DFT results

Task: estimate the HSE06+D3(BJ) result for ZrP2O6H2 (space group P-3m1).
Answer: theoretical electronic band gap 6.16 eV

Task: estimate the HSE06 result for KEuS2 (space group R-3m).
Answer: theoretical electronic band gap 1.06 eV

Q: What does evGW0@r2SCAN give for Cd2ZnMg3S4Se2 (space group P1)?
A: The theoretical electronic band gap is 3.82 eV.

Task: estimate the r2SCAN result for YSc6AlN8 (space group Cmmm).
Answer: theoretical electronic band gap 0.51 eV

Q: What does AM05 give for PbCoIrO6 (space group P312)?
A: The theoretical electronic band gap is 0.00 eV.

Task: estimate the HSE06+D3 result for Sb2Se2Te (space group R-3m) (-2% uniaxial strain along [0001]).
Answer: theoretical electronic band gap 0.69 eV

Q: What does HSE06 give for Nb2SnMg2O8 (space group C2/c)?
A: The theoretical electronic band gap is 3.41 eV.

Task: estimate the GW (G₀W₀@PBEsol) result for Au2Pt2Mo (space group P-3m1).
Answer: theoretical electronic band gap 0.00 eV

Task: estimate the LDA result for C14H6Mn2O6 (space group P-1).
Answer: theoretical electronic band gap 2.37 eV

Q: What does HSE06 give for (C4H8O2S2)(C4H6O4) (space group P-1)?
A: The theoretical electronic band gap is 6.04 eV.

Q: What does HSE06 give for NaMnI3 (space group P21/m)?
A: The theoretical electronic band gap is 3.65 eV.

Task: estimate the LDA result for AlAsO4 (space group C2221) (-2% biaxial strain in the (001) plane).
Answer: theoretical electronic band gap 4.06 eV

Q: What does HSE06 give for Cu7La2Ba4O15 (space group Cmmm)?
A: The theoretical electronic band gap is 0.00 eV.

Task: estimate the r2SCAN result for TaSrNaKO4F (space group P21/c).
Answer: theoretical electronic band gap 4.65 eV

Task: estimate the HSE06 result for SnNi5Ce (space group P63/mmc).
Answer: theoretical electronic band gap 0.00 eV

Q: What does r2SCAN+U+rVV10 give for Na2Mn2(C2O4)3·2H2O (space group P21/c)?
A: The theoretical electronic band gap is 2.80 eV.